{"compound": "silver tungsten oxide Ag2WO4", "space_group": "Pnn2", "method": "revPBE+D3", "top Γ-point phonon frequency ν_max with the long-range dipole-dipole (LO-TO) correction [cm-1]": 860}